Calculated properties

When tetragonal UNiAs2 in P4/nmm is calculated with r2SCAN, the worst-axis resistivity scaling figure of merit ρ_0 × λ is 58.0 ×10⁻¹⁶ Ω m².

When rhombohedral BaV6S8 in R-3 is calculated with r2SCAN, the worst-axis resistivity scaling figure of merit ρ_0 × λ is 40.5 ×10⁻¹⁶ Ω m².

When orthorhombic NiPd14Cu in Amm2 is calculated with r2SCAN, the worst-axis resistivity scaling figure of merit ρ_0 × λ is 12.1 ×10⁻¹⁶ Ω m² and the spin polarisation of the current is 25 %.

When trigonal Ba3Tm2ReO9 in P-3m1 is calculated with r2SCAN, the worst-axis resistivity scaling figure of merit ρ_0 × λ is 560 ×10⁻¹⁶ Ω m² and the spin polarisation of the current is 100 %.

We ran r2SCAN on orthorhombic YScRh in Pnma and found that its worst-axis resistivity scaling figure of merit ρ_0 × λ is 40.6 ×10⁻¹⁶ Ω m².

We ran r2SCAN on tetragonal Mg3Pt4In in I4/mmm and found that its worst-axis resistivity scaling figure of merit ρ_0 × λ is 17.5 ×10⁻¹⁶ Ω m².

When Mg3Rh2ZnIn3 in P-62m is calculated with r2SCAN, the worst-axis resistivity scaling figure of merit ρ_0 × λ is 15.4 ×10⁻¹⁶ Ω m².

We ran r2SCAN on tetragonal SrAlGe3 in I4mm and found that its worst-axis resistivity scaling figure of merit ρ_0 × λ is 161 ×10⁻¹⁶ Ω m².

We ran r2SCAN on tetragonal Y2Ir4Ga3Al in P-4m2 and found that its worst-axis resistivity scaling figure of merit ρ_0 × λ is 23.1 ×10⁻¹⁶ Ω m².

When orthorhombic YFeAl in Imma is calculated with r2SCAN, the worst-axis resistivity scaling figure of merit ρ_0 × λ is 30.0 ×10⁻¹⁶ Ω m².

We ran r2SCAN on orthorhombic Sc2Pt2Zn in Immm and found that its worst-axis resistivity scaling figure of merit ρ_0 × λ is 25.8 ×10⁻¹⁶ Ω m².

When monoclinic La6IrPt2N in P21/c is calculated with r2SCAN, the worst-axis resistivity scaling figure of merit ρ_0 × λ is 44.0 ×10⁻¹⁶ Ω m².

We ran r2SCAN on Y2ZnAl2 in Immm and found that its worst-axis resistivity scaling figure of merit ρ_0 × λ is 36.4 ×10⁻¹⁶ Ω m² and its spin polarisation of the current is 3 %.

We ran r2SCAN on hexagonal BaSr2Zn6 in P6/mmm and found that its worst-axis resistivity scaling figure of merit ρ_0 × λ is 13.7 ×10⁻¹⁶ Ω m².

When tetragonal Mg4ZrPt5 in P4/mmm is calculated with r2SCAN, the worst-axis resistivity scaling figure of merit ρ_0 × λ is 15.3 ×10⁻¹⁶ Ω m².

When tetragonal Pd3AgAu12 in P4/mmm is calculated with r2SCAN, the worst-axis resistivity scaling figure of merit ρ_0 × λ is 11.0 ×10⁻¹⁶ Ω m².